{"compound": "Zr6AgAl", "space_group": "I4/mmm", "method": "DFT-r2SCAN", "average volume of zirconium atoms by Bader partitioning [Å^3]": 21.2, "average volume of silver atoms by Bader partitioning [Å^3]": 24.1, "average volume of aluminum atoms by Bader partitioning [Å^3]": 22.8}
{"compound": "Ag2NbVS4", "space_group": "P-6m2", "method": "DFT-r2SCAN", "average volume of silver atoms by Bader partitioning [Å^3]": 22.0, "average volume of niobium atoms by Bader partitioning [Å^3]": 13.0, "average volume of vanadium atoms by Bader partitioning [Å^3]": 9.5, "average volume of sulfur atoms by Bader partitioning [Å^3]": 20.3}
{"compound": "BaAlOsO6", "space_group": "P312", "method": "DFT-r2SCAN", "average volume of barium atoms by Bader partitioning [Å^3]": 25.4, "average volume of aluminum atoms by Bader partitioning [Å^3]": 3.2, "average volume of osmium atoms by Bader partitioning [Å^3]": 9.6, "average volume of oxygen atoms by Bader partitioning [Å^3]": 14.9}
{"compound": "FePd2Zn", "space_group": "P4/mmm", "method": "DFT-r2SCAN", "average volume of iron atoms by Bader partitioning [Å^3]": 11.2, "average volume of palladium atoms by Bader partitioning [Å^3]": 16.5, "average volume of zinc atoms by Bader partitioning [Å^3]": 11.2}
{"compound": "Tl2PdCl4", "space_group": "P4/mmm", "method": "r2SCAN+rVV10", "average volume of thallium atoms by Bader partitioning [Å^3]": 29.8, "average volume of palladium atoms by Bader partitioning [Å^3]": 21.0, "average volume of chlorine atoms by Bader partitioning [Å^3]": 28.4}
{"compound": "Hf3N4", "space_group": "R-3m", "method": "DFT-r2SCAN", "average volume of hafnium atoms by Bader partitioning [Å^3]": 10.7, "average volume of nitrogen atoms by Bader partitioning [Å^3]": 13.0}
{"compound": "MnTi3Te6", "space_group": "R-3", "method": "DFT-r2SCAN", "average volume of manganese atoms by Bader partitioning [Å^3]": 13.2, "average volume of titanium atoms by Bader partitioning [Å^3]": 11.4, "average volume of tellurium atoms by Bader partitioning [Å^3]": 36.0}
{"compound": "Ba6Bi4O", "space_group": "P4/mnc", "method": "r2SCAN+rVV10", "average volume of barium atoms by Bader partitioning [Å^3]": 31.8, "average volume of bismuth atoms by Bader partitioning [Å^3]": 54.7, "average volume of oxygen atoms by Bader partitioning [Å^3]": 18.5}
{"compound": "SrLaMg6", "space_group": "Amm2", "method": "DFT-r2SCAN", "average volume of strontium atoms by Bader partitioning [Å^3]": 22.7, "average volume of lanthanum atoms by Bader partitioning [Å^3]": 32.2, "average volume of magnesium atoms by Bader partitioning [Å^3]": 29.2}
{"compound": "C19H12O2S2", "space_group": "C2/c", "method": "r2SCAN+rVV10", "average volume of carbon atoms by Bader partitioning [Å^3]": 10.2, "average volume of hydrogen atoms by Bader partitioning [Å^3]": 6.1, "average volume of oxygen atoms by Bader partitioning [Å^3]": 17.2, "average volume of sulfur atoms by Bader partitioning [Å^3]": 23.4}
{"compound": "NH4HPO3F", "space_group": "P-1", "method": "r2SCAN+rVV10", "average volume of nitrogen atoms by Bader partitioning [Å^3]": 14.9, "average volume of hydrogen atoms by Bader partitioning [Å^3]": 2.2, "average volume of phosphorus atoms by Bader partitioning [Å^3]": 2.9, "average volume of oxygen atoms by Bader partitioning [Å^3]": 17.0, "average volume of fluorine atoms by Bader partitioning [Å^3]": 15.1}
{"compound": "Sc5CoBi2", "space_group": "Pbam", "method": "DFT-r2SCAN", "average volume of scandium atoms by Bader partitioning [Å^3]": 13.7, "average volume of cobalt atoms by Bader partitioning [Å^3]": 33.3, "average volume of bismuth atoms by Bader partitioning [Å^3]": 40.9}
{"compound": "CaRhIrAl2", "space_group": "P4/nmm", "method": "DFT-r2SCAN", "average volume of calcium atoms by Bader partitioning [Å^3]": 13.3, "average volume of rhodium atoms by Bader partitioning [Å^3]": 25.8, "average volume of iridium atoms by Bader partitioning [Å^3]": 36.7, "average volume of aluminum atoms by Bader partitioning [Å^3]": 7.1}
{"compound": "NiIr4In5", "space_group": "P4/mmm", "method": "DFT-r2SCAN", "average volume of nickel atoms by Bader partitioning [Å^3]": 13.9, "average volume of iridium atoms by Bader partitioning [Å^3]": 19.8, "average volume of indium atoms by Bader partitioning [Å^3]": 14.3}
{"compound": "Ba5InBr5", "space_group": "C2/m", "method": "r2SCAN+rVV10", "average volume of barium atoms by Bader partitioning [Å^3]": 31.7, "average volume of indium atoms by Bader partitioning [Å^3]": 62.0, "average volume of bromine atoms by Bader partitioning [Å^3]": 45.4}
{"compound": "Ti3Ru", "space_group": "Immm", "method": "DFT-r2SCAN", "average volume of titanium atoms by Bader partitioning [Å^3]": 12.8, "average volume of ruthenium atoms by Bader partitioning [Å^3]": 24.4}
{"compound": "C10H10Cl2N6O2Zn", "space_group": "P21/m", "method": "r2SCAN+rVV10", "average volume of zinc atoms by Bader partitioning [Å^3]": 11.7, "average volume of carbon atoms by Bader partitioning [Å^3]": 8.2, "average volume of oxygen atoms by Bader partitioning [Å^3]": 16.9, "average volume of nitrogen atoms by Bader partitioning [Å^3]": 14.7, "average volume of hydrogen atoms by Bader partitioning [Å^3]": 4.6, "average volume of chlorine atoms by Bader partitioning [Å^3]": 33.0}
{"compound": "FeSeBr7", "space_group": "Pc", "method": "r2SCAN+U+rVV10", "average volume of iron atoms by Bader partitioning [Å^3]": 12.3, "average volume of selenium atoms by Bader partitioning [Å^3]": 18.0, "average volume of bromine atoms by Bader partitioning [Å^3]": 37.2}
{"compound": "Ba6Bi2NF", "space_group": "Fm-3m", "method": "r2SCAN+rVV10", "average volume of barium atoms by Bader partitioning [Å^3]": 29.9, "average volume of bismuth atoms by Bader partitioning [Å^3]": 57.7, "average volume of nitrogen atoms by Bader partitioning [Å^3]": 17.5, "average volume of fluorine atoms by Bader partitioning [Å^3]": 14.2}
{"compound": "CoNi2", "space_group": "Pm", "method": "DFT-r2SCAN", "average volume of cobalt atoms by Bader partitioning [Å^3]": 10.4, "average volume of nickel atoms by Bader partitioning [Å^3]": 10.7}
{"compound": "WFe2Pt", "space_group": "I-4m2", "method": "DFT-r2SCAN", "average volume of tungsten atoms by Bader partitioning [Å^3]": 14.3, "average volume of iron atoms by Bader partitioning [Å^3]": 10.7, "average volume of platinum atoms by Bader partitioning [Å^3]": 18.2}
{"compound": "Eu3Co2In15", "space_group": "P4/mbm", "method": "DFT-r2SCAN", "average volume of europium atoms by Bader partitioning [Å^3]": 21.9, "average volume of cobalt atoms by Bader partitioning [Å^3]": 15.4, "average volume of indium atoms by Bader partitioning [Å^3]": 25.3}
{"compound": "TiMo(PO4)3", "space_group": "R3c", "method": "r2SCAN+U", "average volume of titanium atoms by Bader partitioning [Å^3]": 6.7, "average volume of molybdenum atoms by Bader partitioning [Å^3]": 9.2, "average volume of phosphorus atoms by Bader partitioning [Å^3]": 2.8, "average volume of oxygen atoms by Bader partitioning [Å^3]": 16.1}
{"compound": "Ba2SrAl2Ge2", "space_group": "Immm", "method": "DFT-r2SCAN", "average volume of barium atoms by Bader partitioning [Å^3]": 31.9, "average volume of strontium atoms by Bader partitioning [Å^3]": 21.7, "average volume of aluminum atoms by Bader partitioning [Å^3]": 20.3, "average volume of germanium atoms by Bader partitioning [Å^3]": 42.7}